r2SCAN run on trigonal V2BaSiO8 (P-3, trigonal) finished: bulk modulus (K) = 40.4 GPa
r2SCAN run on rhombohedral silicon oxide phosphate (R-3, rhombohedral) finished: bulk modulus (K) = 85.8 GPa
r2SCAN+rVV10 run on orthorhombic Bi3Mg6Sb (Cmc2_1, orthorhombic) finished: bulk modulus (K) = 33.9 GPa
r2SCAN run on trigonal Sn2TiBa3O9 (P-3m1, trigonal) finished: bulk modulus (K) = 166 GPa
r2SCAN+rVV10 run on tetragonal GaHg2CuTe4 (I-4, tetragonal) finished: bulk modulus (K) = 49.7 GPa
r2SCAN run on BaHf4(PO4)6 (R-3) finished: bulk modulus (K) = 59.7 GPa